* rhombohedral BaVF6 (No. 148): DFT-PBEsol (remark: another spin order may be lower) magnetic moment per formula unit 1.00 μB
* cubic SrCaFeTaO6 (No. 216): DFT (r2SCAN) (remark: another spin order may be lower) magnetic moment 5.0 μB/formula unit
* tetragonal KCo2Ge2 (No. 139): DFT (r2SCAN) net moment per formula unit 0.00 μB
* triclinic C12H20CoN10O6 (No. 2): r²SCAN+rVV10 total spin moment 3.00 μB per formula unit
* hexagonal CoIr (No. 194): LAK (remark: not the ground state) magnetic moment 2.70 μB per formula unit
* FrSb3F10 (C2/m): r²SCAN+rVV10 net moment per formula unit 0.00 μB
* trigonal NbNi8Te2 (No. 147): r²SCAN+rVV10 (remark: the magnetic order is undecided) magnetic moment 0.00 μB/formula unit
* hexagonal Th7Co3 (No. 186): DFT (r2SCAN) magnetic moment 0.00 μB per formula unit
* LaAlN2 (Pbca): hybrid DFT (HSE06) total spin moment per formula unit 0.00 μB
* cubic SrCo3V4O12 (No. 204): hybrid DFT (HSE06) (remark: doubtful: the run may have ended in a false, metastable or unconverged electronic or spin state; another spin order may be lower) magnetic moment per formula unit 7.0 μB
* monoclinic Li2FeBr5 (No. 8): hybrid DFT (HSE06) magnetic moment per formula unit 0.00 μB
* rhombohedral CuMn3CrO8 (No. 160): r²SCAN+U magnetic moment per formula unit 12.00 μB
* Ir2Mo4N3 (P63/mmc): DFT (r2SCAN) net moment per formula unit 0.00 μB
* monoclinic FeTi2O5 (No. 15): r²SCAN+U total magnetic moment per formula unit 0.00 μB
* orthorhombic Na2InVF8 (No. 65): r²SCAN+U total magnetic moment 2.00 μB per formula unit
* rhombohedral PtNi (No. 166): TM magnetic moment 1.02 μB per formula unit
* monoclinic La2Mn3Ir3Ge4 (No. 10): DFT-PBE (remark: another spin order may be lower) total magnetic moment 6.76 μB/formula unit
* trigonal Mg2Ti2N (No. 164): DFT (r2SCAN) total magnetic moment 0.00 μB per formula unit
* monoclinic Cr2GaAs (No. 4): DFT (LDA) (remark: another spin order may be lower) net moment per formula unit 0.65 μB
* tetragonal Mn3PtNi8 (No. 123): DFT-PBE (remark: another spin order may be lower) net magnetic moment 14.72 μB/formula unit
* scheelite-type KTcO4 (I41/a): DFT (r2SCAN) total magnetic moment 0.00 μB/formula unit
* rhombohedral Zn5InTe6 (No. 160): DFT (r2SCAN) total spin moment 0.00 μB/formula unit
* trigonal Ca2Bi2Te5 (No. 164): r²SCAN+rVV10 net magnetisation 0.00 μB per formula unit
* monoclinic CuIn2Se3Cl (No. 8): HSE06+D3 total magnetic moment 0.00 μB/formula unit
* ZnBe2Cl6 (Fdd2): DFT-PBE magnetic moment 0.00 μB per formula unit
* orthorhombic CaMn4Pd (No. 36): DFT-PBE magnetic moment per formula unit 0.02 μB
* VCoB8 (P2/m): DFT (r2SCAN) magnetic moment per formula unit 0.4 μB
* orthorhombic Ga2SiSe5 (No. 20): r²SCAN+rVV10 net magnetic moment 0.00 μB per formula unit
* hexagonal UPtAl (No. 189): DFT (r2SCAN) magnetic moment 0.00 μB/formula unit
* rhombohedral Y12Cr6In (No. 148): DFT-PBE magnetic moment 0.00 μB/formula unit
* tetragonal CuCO2F (No. 121): r²SCAN+D4 net moment per formula unit 0.00 μB
* In2AlAsSe3 (P3m1): HSE06+D3 magnetic moment per formula unit 0.00 μB